DFT results

Formula & Symmetry & Functional & Result \\
\hline
O5Pt2SSi2 & Cm & r2SCAN+rVV10 & cell volume V (20 atoms) 283.8 Å³ \\
GaMg2N4P & Pmn2_1 & hybrid DFT (HSE06) & cell volume V 175.2 Å³; number of atoms in the cell 16 \\
BiTe2 & C2/m & r2SCAN+rVV10 & cell volume V (12 atoms) 419.3 Å³ \\
double perovskite Ba2MnO6W & Fm-3m & PBE+U & cell volume V 575.2 Å³; number of formula units Z 4 \\
YSbV2O8 & I-4m2 & PET-OMat-S (machine-learned potential) & cell volume V (24 atoms) 333.2 Å³; volume per atom 13.88 Å³ \\
HLa2N & R-3m & DFT (r2SCAN) & cell volume V (hexagonal axes) 221.6 Å³; number of formula units Z 3; volume per atom 18.47 Å³ \\
Na2Se4TbTm & P2/m & r2SCAN+rVV10 & cell volume V 198.4 Å³; number of formula units Z 1; volume per atom 24.80 Å³ \\
RbSi & P-62m & DFT (PBEsol) & cell volume V 531.6 Å³; number of atoms in the cell 12 \\
AgAu3Ba4 & Pmm2 & DFT (r2SCAN) & cell volume V (8 atoms) 274.3 Å³ \\
AsBi3O7 & R3m & DFT (r2SCAN) & cell volume V (hexagonal axes, Z = 3) 511.8 Å³ \\
ordered Rb0.5Li0.5I & Cmcm & PBEsol+D3 & cell volume V (16 atoms) 597.6 Å³ \\
VSn & P-1 & DFT (r2SCAN) & cell volume V (Z = 8) 301.1 Å³; volume per atom 18.82 Å³ \\